With r²SCAN with HSE06's shift, we obtain for a-Te0.51Se0.37Ge0.12 (remark: a learned potential made the glass) a refractive index at 1550 nm of 3.859.